DFT results

Ca$_{3}$Si$_{2}$As$_{4}$ in C2/c, monoclinic, T = 300 K; DFT-r2SCAN; lattice thermal conductivity: 4.5 W/(m K); isotopically pure lattice thermal conductivity: 4.5 W/(m K); lattice thermal conductivity in 100 nm grains: 2.9 W/(m K); lattice thermal diffusivity: 2.8 mm²/s; isochoric heat capacity: 1.58 MJ/(m³ K); heat capacity weighted anharmonic linewidth percent of frequency: 0.97
LaCuAl$_{4}$ in Cmcm, orthorhombic; DFT-r2SCAN; states at the Fermi level per eV per atom of its element (La 5d): 0.42; states at the Fermi level per eV per atom of its element (La 4f): 0.11; states at the Fermi level per eV per atom of its element (Cu 3d): 0.061; states at the Fermi level per eV per atom of its element (Al 3p): 0.20